Computed values

When Pb1 Sn1 Te2 (space group R-3m) is calculated with SCAN, the unit cell volume (hexagonal axes) is 397.4 Å³ and the number of atoms in the cell is 12. We ran rev-vdW-DF2 on As1 Nb1 P1 Ta1 (space group Imm2) and found that its unit cell volume (8 atoms) is 134.4 Å³. When K1 Li4 Rb3 Te4 (space group I4mm) is calculated with DFT (PBEsol), the cell volume V (24 atoms) is 738.9 Å³. When Bi4 Fe1 S7 (space group C2/m) is calculated with r2SCAN meta-GGA, the volume of the unit cell is 587.5 Å³ and the number of atoms in the cell is 24.